{"compound": "Mn₃NaO₆", "space_group": "No. 12", "method": "r2SCAN+U", "net moment per formula unit [μB]": 0.00}
{"compound": "CoNiS₂", "space_group": "No. 115", "method": "rev-vdW-DF2", "remark": "not the ground state", "net moment [μB/formula unit]": 0.21}